bct Sn (space group I4/mmm, no. 139) by PBEsol => unit cell volume 52.31 Å³, number of atoms in the cell 2
Zn₄NiZr (space group Cmcm, no. 63) by r²SCAN => conventional cell volume 360.0 Å³, number of atoms in the cell 24
Rb2SnBr2I4 (space group Imm2) by SevenNet-0+D3(BJ) (machine-learned potential) => unit cell volume 701.2 Å³, number of formula units Z 2
V4Co2Ir3 (space group C2/m) by r²SCAN => volume of the conventional unit cell (18 atoms) 233.6 Å³
Nb₂Ta₄N₃ (space group C2/m, no. 12) by PBE => volume of the conventional unit cell 243.1 Å³, number of atoms in the cell 18
Cu₄Zr₆TiSc (space group I4mm, no. 107) by r2SCAN+D3(BJ) => conventional cell volume 440.4 Å³, number of atoms in the cell 24
demicheleite-(Cl) (BiSCl) by PBE+D3(BJ) => unit cell volume (Z = 4) 303.1 Å³
Cu2Ru3O8 (space group C2/m) by r2SCAN+rVV10 => cell volume V (Z = 2) 276.7 Å³, volume per atom 10.64 Å³
ZrCrCN (space group R3m, no. 160) by PBEsol (remark: not the ground state) => conventional cell volume (hexagonal axes) 124.8 Å³, number of atoms in the cell 12
TaInO₄ (space group P4̄m2, no. 115) by PBE => cell volume V 69.39 Å³, number of formula units Z 1
Li3LuI6 (space group C2) by r2SCAN+rVV10 => cell volume 686.0 Å³, number of atoms in the cell 20
NbTiC₂ (space group P4/mmm, no. 123) by PBEsol => cell volume V 41.99 Å³, number of formula units Z 1
MnCr₂Ag₂O₇ (space group P4̄2₁m, no. 113) by PBE+U => unit cell volume (Z = 2) 372.2 Å³
F (space group I4̄3m, no. 217) by LDA => unit cell volume 248.5 Å³, number of atoms in the cell 16
ordered Zr₀.₅Ti₀.₅N (space group P4/mmm, no. 123) by PBE => unit cell volume (4 atoms) 44.04 Å³
SnRh₂Ti (space group I4/mmm, no. 139) by PET-MAD-S 1.6 (machine-learned potential) => cell volume (8 atoms) 124.6 Å³, volume per atom 15.57 Å³